Simulation summary

compound & space group & functional & remark & result \\
\hline
MgMnTe$_2$ & #164 & DFT-PBEsol & not the ground state & unit-cell volume (Z = 1) 98.31 Å³ \\
MgIn$_2$SiN$_4$ & #33 & DFT-r2SCAN & - & unit-cell volume (32 atoms) 412.2 Å³ \\
Sr$_2$NbZrO$_6$ & #123 & DFT-PBEsol & - & unit-cell volume (Z = 1) 135.5 Å³ \\
Ba$_4$SnGeBi$_4$ & #8 & PET-OMat-S (machine-learned potential) & - & unit-cell volume 791.2 Å³; number of formula units Z 2; volume per atom 39.56 Å³ \\
Mo2W2Se5Te3 & P3m1 & rev-vdW-DF2 & - & unit-cell volume 267.0 Å³; number of atoms in the cell 12 \\
Co1 Cu2 S4 Si1 & Pc & DFT-HSE06 & not the ground state & unit-cell volume 291.4 Å³; number of atoms in the cell 16 \\
ZrPS & P4/nmm & r2SCAN+SOC & - & unit-cell volume 102.2 Å³; number of formula units Z 2 \\
Au$_2$In$_3$ & #194 & DFT-r2SCAN & - & unit-cell volume (Z = 2) 232.7 Å³ \\
Cd3ZnTe3S & Pmm2 & PBEsol+D3 & - & unit-cell volume 227.7 Å³; number of formula units Z 1 \\
scheelite-type CaMoO$_4$ & - & BEEF-vdW & - & unit-cell volume (24 atoms) 329.3 Å³ \\
V$_4$Au$_5$N$_3$ & #187 & DFT-r2SCAN & - & unit-cell volume 153.7 Å³; number of formula units Z 1 \\
TiAlCo2 & P4/mmm & DFT-r2SCAN & - & unit-cell volume 49.05 Å³; number of formula units Z 1 \\
GaTe & #186 & PBE+D3 & - & unit-cell volume 496.1 Å³; number of formula units Z 8 \\
Bi$_2$Se & #164 & r2SCAN+D4 & - & unit-cell volume (Z = 3) 288.5 Å³; volume per atom 32.06 Å³ \\
Rb2 S4 Se1 Te1 & P1 & DFT-HSE06 & - & unit-cell volume 260.7 Å³; number of formula units Z 1 \\
ordered Sc$_{0.6}$Ga$_{0.2}$Al$_{0.2}$N & #107 & MACE-MPA-0+D3(BJ) (machine-learned potential) & - & unit-cell volume 209.2 Å³; number of atoms in the cell 20 \\
CaSe$_2$ & #58 & DFT-r2SCAN & - & unit-cell volume 174.9 Å³; number of formula units Z 2 \\
Ga$_4$NP$_3$ & #156 & GFN1-xTB (tight binding) & - & unit-cell volume (8 atoms) 162.7 Å³; volume per atom 20.33 Å³ \\
LiBH4 & Pnma & DFT-HSE06 & - & unit-cell volume (Z = 4) 207.6 Å³; volume per atom 8.650 Å³ \\
RbO$_4$Cl & #63 & MACE-MPA-0 (machine-learned potential) & - & unit-cell volume 493.7 Å³; number of atoms in the cell 24; volume per atom 20.57 Å³ \\
LuPdZn$_2$ & #225 & DFT-r2SCAN & - & unit-cell volume (16 atoms) 263.7 Å³ \\
MoO2F & Cm & r2SCAN+U & - & unit-cell volume 232.3 Å³; number of atoms in the cell 16 \\
MgCdSe$_2$ & #156 & DFT (LDA) & - & unit-cell volume 104.7 Å³; number of formula units Z 1 \\
SrCu$_4$F$_{12}$ & #204 & DFT-r2SCAN & - & unit-cell volume (Z = 2) 443.7 Å³ \\
Al$_2$B$_4$AsP$_3$Sb$_2$ & #8 & DFT-HSE06 & - & unit-cell volume (Z = 2) 408.2 Å³ \\
Ca$_3$Mg$_2$Al & #123 & DFT-PBEsol & - & unit-cell volume (Z = 1) 169.0 Å³ \\
Pb$_3$MgS$_4$ & #65 & DFT-HSE06 & - & unit-cell volume (Z = 2) 389.6 Å³ \\
Tl$_4$SiO$_4$ & #86 & DFT-r2SCAN & - & unit-cell volume (18 atoms) 400.0 Å³ \\
Ba$_3$Sn$_2$O$_5$S$_2$ & #123 & r2SCAN+rVV10 & - & unit-cell volume 427.2 Å³; number of formula units Z 2 \\
CsNi(CN)$_2$Br & #139 & DFT-r2SCAN & - & unit-cell volume (Z = 4) 586.3 Å³; volume per atom 20.94 Å³ \\
Pd2NiSiGe3 & Cm & DFT-PBEsol & - & unit-cell volume (Z = 4) 441.8 Å³ \\
W$_3$MoS$_6$Se$_2$ & #156 & rVV10 & - & unit-cell volume 231.0 Å³; number of formula units Z 1; volume per atom 19.25 Å³ \\